- YHTe [P-6m2], temperature: 300, carriers: holes, doping: 19: DFT-r2SCAN hole drift mobility along the second-best axis at T = 300 K from AMSET 485 cm²/(V s), fraction of hole scattering due to polar phonons in the pure crystal at 300 K 99 %, hole POP scattering rate at 300 K (undoped crystal) 20.8 per ps, hole drift mobility μ computed using AMSET at a carrier density of 10¹⁹ cm⁻³ and 300 K 253 cm²/(V s), AMSET electrical conductivity at 300 K for a hole concentration of 10¹⁹ cm⁻³ 406 S/cm, ZT_max (p-type, T = 300 K, κ_ph assumed) 0.22
- gamma-PdCl2 [P21/c], temperature: 300, bands: hse06, carriers: holes, doping: 19: AMSET (r2SCAN's bands fitted to HSE06's, with spin-orbit coupling) hole drift mobility along the second-best axis at T = 300 K from AMSET 71 cm²/(V s), fraction of hole scattering due to polar phonons in the pure crystal at 300 K 86 %, hole POP scattering rate at 300 K (undoped crystal) 13.3 per ps, AMSET electrical conductivity at 300 K for a hole concentration of 10¹⁹ cm⁻³ 35 S/cm, AMSET thermopower at 300 K for 10¹⁹ cm⁻³ hole doping 389 μV/K